First-principles data

* orthorhombic La3Ir4P4 [Immm, No. 71]: DFT (r2SCAN) mean atoms-in-molecules (AIM) basin volume for La 19.4 Å3, mean atoms-in-molecules (AIM) basin volume for Ir 20.2 Å3, mean atoms-in-molecules (AIM) basin volume for P 16.7 Å3
* SrCoF5 [C2/c]: r²SCAN+U mean atoms-in-molecules (AIM) basin volume for Sr 17.0 Å3, mean atoms-in-molecules (AIM) basin volume for Co 7.3 Å3, mean atoms-in-molecules (AIM) basin volume for F 16.5 Å3